Simulation summary

P63mc ZnO(10-10) on R-3c TeO3(01-12) was studied in r²SCAN+rVV10, where its interface separation energy equals 1.82 J/m², its closest atomic contact across the interface equals 1.89 Å and its interface dipole potential step ΔV equals -2.33 eV.
the V(111) [Im-3m]/SrZn2P2(0001) [P-3m1] interface was studied in r²SCAN+rVV10 (remark: this method failed a lab check: work of separation), where its interface separation energy equals 3.47 J/m².
the GeSb2Te4(0001) [R-3m]/Mg2Sn(111) [Fm-3m] interface was studied in r²SCAN+rVV10, where its interface separation energy equals 0.48 J/m² and its closest atomic contact across the interface equals 2.97 Å.
the Y3Ge4(001) [Cmcm]/WS2(0001) [P6_3/mmc] interface was studied in r²SCAN+rVV10 (remark: this method failed a lab check: work of separation), where its interface separation energy equals 0.72 J/m².